Simulation summary

zinc-blende InAs [F-43m] | rev-vdW-DF2 | cell volume: 231.9 Å³ | number of atoms in the cell: 8
Pd2Ta5Mo2N6 [R3m] | r2SCAN+rVV10 | cell volume (hexagonal axes, 45 atoms): 521.1 Å³
Ti3N4 [R-3m] | PBEsol | cell volume (hexagonal axes, Z = 3): 203.4 Å³
YNiAl3 [Pnma] | PET-OMat-S (machine-learned potential) | cell volume (20 atoms): 351.0 Å³
ordered Al0.5In0.5VO4 [C2/m] | MACE-MPA-0 (machine-learned potential) | cell volume: 308.7 Å³ | number of atoms in the cell: 24 | volume per atom: 12.86 Å³
body-centered cubic As | r2SCAN | cell volume (2 atoms): 37.60 Å³ | volume per atom: 18.80 Å³
TlAs4O6F [P1] | rev-vdW-DF2 | cell volume (Z = 1): 222.1 Å³ | volume per atom: 18.51 Å³
Pt2PdAl [Fmmm] | r2SCAN | cell volume: 469.2 Å³ | number of atoms in the cell: 32 | volume per atom: 14.66 Å³
In2SnSe4 [P-3m1] | r2SCAN | cell volume (7 atoms): 212.7 Å³
LaLiOSe [P4/nmm] | r2SCAN | cell volume: 152.1 Å³ | number of formula units Z: 2 | volume per atom: 19.01 Å³
Ti4PbC2Se [P-6m2] | HSE06 | cell volume (8 atoms): 113.9 Å³ | volume per atom: 14.24 Å³
ordered CdSe0.4Te0.6 [R3m] | Stillinger-Weber (force field) | cell volume (hexagonal axes, 30 atoms): 941.0 Å³
C5H6N4O [P21] | r2SCAN+D3(BJ)-ATM | cell volume: 566.1 Å³ | number of atoms in the cell: 64
Sc3Zr [I4/mmm] | MACE-MPA-0 (machine-learned potential) | cell volume (8 atoms): 189.7 Å³
CdZnSe2 [Cm] | PBEsol | cell volume: 401.0 Å³ | number of formula units Z: 4
CaPt2Ge [P63/mmc] | r2SCAN+rVV10 | cell volume (8 atoms): 154.1 Å³ | volume per atom: 19.26 Å³
Sb3AlN3P [P3m1] | r2SCAN (remark: doubtful: two programs disagree under PBEsol) | cell volume: 167.7 Å³ | number of formula units Z: 1 | volume per atom: 20.96 Å³
MnGa4 [Im-3m] | vdW-DF2 | cell volume (Z = 2): 199.7 Å³
Co3CuAl2 [P3m1] | PET-OMat-S (machine-learned potential) | cell volume: 72.54 Å³ | number of formula units Z: 1 | volume per atom: 12.09 Å³
RbSbB2O6 [Cc] | r2SCAN | cell volume (Z = 4): 512.8 Å³
In2Ga2As3Sb [P3m1] | vdW-DF-cx | cell volume: 223.3 Å³ | number of formula units Z: 1 | volume per atom: 27.91 Å³
Na3Ga3Te2O12 garnet | PBEsol | cell volume: 1909 Å³ | number of atoms in the cell: 160
Hf2Fe2Ir4CoNi3Ga4 [Fmm2] | PET-OMat-S (machine-learned potential) | cell volume: 894.5 Å³ | number of formula units Z: 4
Fe3CoNi2Ge3 [Amm2] | r2SCAN+rVV10 | cell volume: 222.2 Å³ | number of atoms in the cell: 18